Calculated properties

| Formula | Space group | Method | Result |
|---|---|---|---|
| Pb2SO4F2 | C2/c | r²SCAN | avg. on-site spring constant k of Pb 86 N/m; avg. on-site spring constant k of S 1168 N/m; avg. on-site spring constant k of O 334 N/m; avg. on-site spring constant k of F 50 N/m |
| RhGaCa2O5 | Cmc2_1 | r²SCAN | avg. on-site spring constant k of Ca 136 N/m; avg. on-site spring constant k of Ga 321 N/m; avg. on-site spring constant k of Rh 458 N/m; avg. on-site spring constant k of O 198 N/m |
| HfH2S | R3m | r²SCAN | avg. on-site spring constant k of Hf 273 N/m; avg. on-site spring constant k of H 78 N/m; avg. on-site spring constant k of S 183 N/m |
| CaMg2MnS4 | I4/mmm | r²SCAN | avg. on-site spring constant k of Ca 129 N/m; avg. on-site spring constant k of Mg 56 N/m; avg. on-site spring constant k of Mn 65 N/m; avg. on-site spring constant k of S 101 N/m |
| Zr3Ba8Sb4O24 | I4/mmm | r²SCAN | avg. on-site spring constant k of Ba 106 N/m; avg. on-site spring constant k of Zr 342 N/m; avg. on-site spring constant k of Sb 571 N/m; avg. on-site spring constant k of O 179 N/m |
| YbAg | Pm-3m | r²SCAN | avg. on-site spring constant k of Yb 68 N/m; avg. on-site spring constant k of Ag 38 N/m |
| Sc3NiC4 | Immm | r²SCAN | avg. on-site spring constant k of Sc 211 N/m; avg. on-site spring constant k of Ni 209 N/m; avg. on-site spring constant k of C 253 N/m |
| YCoTeO6 | P-31c | r2SCAN+U | avg. on-site spring constant k of Y 183 N/m; avg. on-site spring constant k of Co 516 N/m; avg. on-site spring constant k of Te 750 N/m; avg. on-site spring constant k of O 253 N/m |
| Nb2O2F3 | C2/c | r²SCAN | avg. on-site spring constant k of Nb 449 N/m; avg. on-site spring constant k of O 212 N/m; avg. on-site spring constant k of F 112 N/m |
| VCr2ScO6 | R3 | r2SCAN+U | avg. on-site spring constant k of Sc 257 N/m; avg. on-site spring constant k of Cr 342 N/m; avg. on-site spring constant k of V 281 N/m; avg. on-site spring constant k of O 220 N/m |
| Al3Pd2La | P6/mmm | r²SCAN | avg. on-site spring constant k of La 106 N/m; avg. on-site spring constant k of Pd 79 N/m; avg. on-site spring constant k of Al 101 N/m |
| Ir2MgO6 | P4_2/mnm | r²SCAN | avg. on-site spring constant k of Mg 194 N/m; avg. on-site spring constant k of Ir 637 N/m; avg. on-site spring constant k of O 261 N/m |
| MoNb2Ba3O9 | P-3m1 | r2SCAN+U | avg. on-site spring constant k of Ba 98 N/m; avg. on-site spring constant k of Nb 392 N/m; avg. on-site spring constant k of Mo 356 N/m; avg. on-site spring constant k of O 162 N/m |
| ZnCdSe2 | Pmn2_1 | r2SCAN+rVV10 | avg. on-site spring constant k of Cd 96 N/m; avg. on-site spring constant k of Zn 92 N/m; avg. on-site spring constant k of Se 129 N/m |
| Bi3Ba5 | P6_3/mcm | r2SCAN+rVV10 | avg. on-site spring constant k of Ba 44 N/m; avg. on-site spring constant k of Bi 54 N/m |
| ZnLaSbO | P4/nmm | r²SCAN | avg. on-site spring constant k of La 151 N/m; avg. on-site spring constant k of Zn 63 N/m; avg. on-site spring constant k of Sb 105 N/m; avg. on-site spring constant k of O 114 N/m |
| HfY3N4 | Cmmm | r²SCAN | avg. on-site spring constant k of Y 224 N/m; avg. on-site spring constant k of Hf 208 N/m; avg. on-site spring constant k of N 164 N/m |
| NiKIO6 | P312 | r²SCAN | avg. on-site spring constant k of K 40 N/m; avg. on-site spring constant k of Ni 569 N/m; avg. on-site spring constant k of I 802 N/m; avg. on-site spring constant k of O 247 N/m |
| Zn2SiO5 | Imm2 | r²SCAN | avg. on-site spring constant k of Zn 183 N/m; avg. on-site spring constant k of Si 761 N/m; avg. on-site spring constant k of O 299 N/m |
| pyroxene NiCaGe2O6 | - | r2SCAN+U | avg. on-site spring constant k of Ca 123 N/m; avg. on-site spring constant k of Ni 188 N/m; avg. on-site spring constant k of Ge 580 N/m; avg. on-site spring constant k of O 259 N/m |
| AlCuS2 | P-4m2 | r²SCAN | avg. on-site spring constant k of Cu 67 N/m; avg. on-site spring constant k of Al 195 N/m; avg. on-site spring constant k of S 174 N/m |
| ScAlCO | R-3m | r²SCAN | avg. on-site spring constant k of Sc 210 N/m; avg. on-site spring constant k of Al 280 N/m; avg. on-site spring constant k of C 257 N/m; avg. on-site spring constant k of O 207 N/m |
| Tl6TeO6 | R-3 | r²SCAN | avg. on-site spring constant k of Tl 52 N/m; avg. on-site spring constant k of Te 597 N/m; avg. on-site spring constant k of O 146 N/m |
| Co2ZnCaF8 | Cmmm | r2SCAN+U | avg. on-site spring constant k of Ca 180 N/m; avg. on-site spring constant k of Zn 164 N/m; avg. on-site spring constant k of Co 197 N/m; avg. on-site spring constant k of F 105 N/m |